Crystal & Symmetry & System & Theory & Remark & Result \\
\hline
triclinic Rb$_{3}$GePSe$_{7}$ & P$\bar{1}$ & fluorine-on-selenium substitution (F$_\text{Se}$), site 2i at 0.46 0.08 0.28 & r²SCAN+rVV10 with HSE06 band edges & - & photoluminescence linewidth at 300 K for recombination of a valence-band hole with the defect in charge state 0 0.47 eV \\
olivine-type magnesium thioaluminate & - & aluminum on the sulfur site (Al$_\text{S}$), site 4c at 0.07 0.25 0.77 & r²SCAN with HSE06 band edges & further charges may be stable & photoluminescence linewidth at 300 K for recombination of a valence-band hole with the defect in charge state +1 0.51 eV \\
Ba2YAlSe5 & P-1 & Y on Al's site & r²SCAN+rVV10 with HSE06 band edges & - & photoluminescence linewidth at 300 K for recombination of a conduction-band electron with the defect in charge state +1 0.48 eV \\
Mg2CdZnO4 & I-42m & Li on Mg's site & r²SCAN with HSE06 band edges & further charges may be stable & photoluminescence linewidth at 300 K for recombination of a conduction-band electron with the defect in charge state 0 0.56 eV \\
Hf3TiO8 & I-42m & Cl on O's site, site 8i at 0.22 0.22 0.41 & r²SCAN with HSE06 band edges & further charges may be stable & photoluminescence linewidth at 300 K for recombination of a valence-band hole with the defect in charge state 0 0.50 eV \\
rhombohedral Sr$_{6}$YAl(BO$_{3}$)$_{6}$ & R$\bar{3}$ & lanthanum-on-strontium substitution (La$_\text{Sr}$) & r²SCAN with HSE06 band edges & further charges may be stable & photoluminescence linewidth at 300 K for recombination of a valence-band hole with the defect in charge state -1 1.00 eV \\
tetragonal magnesium germanium nitride (MgGeN$_{2}$) & I$\bar{4}$2d & nitrogen monovacancy (V$_\text{N}$) & r²SCAN with HSE06 band edges & - & photoluminescence linewidth at 300 K for recombination of a valence-band hole with the defect in charge state 0 0.51 eV \\
tetragonal tricalcium aluminate (Ca$_{3}$Al$_{2}$O$_{6}$) & I4/mmm & aluminum on the calcium site (Al$_\text{Ca}$), site 2a at 0 0 0 & r²SCAN with HSE06 band edges & - & photoluminescence linewidth at 300 K for recombination of a valence-band hole with the defect in charge state 0 0.77 eV \\
monoclinic SrBi$_{2}$O$_{4}$ & C2/m & fluorine-on-oxygen substitution (F$_\text{O}$), site 4i at 0.33 0 0.58 & r²SCAN+rVV10 with HSE06 band edges & - & photoluminescence linewidth at 300 K for recombination of a valence-band hole with the defect in charge state -1 0.46 eV \\
tetragonal AgMg$_{2}$AlSe$_{4}$ & I$\bar{4}$2m & magnesium monovacancy (V$_\text{Mg}$) & r²SCAN+rVV10 with HSE06 band edges & further charges may be stable & photoluminescence linewidth at 300 K for recombination of a conduction-band electron with the defect in charge state -1 0.34 eV \\
WOBr4 & I4 & Br on O's site & r²SCAN+rVV10 with HSE06 band edges & - & photoluminescence linewidth at 300 K for recombination of a valence-band hole with the defect in charge state 0 0.29 eV \\
trigonal SrMg$_{2}$Bi$_{2}$ & P$\bar{3}$m1 & oxygen-on-bismuth substitution (O$_\text{Bi}$) & r²SCAN+rVV10 with HSE06 band edges & - & photoluminescence linewidth at 300 K for recombination of a valence-band hole with the defect in charge state 0 0.30 eV \\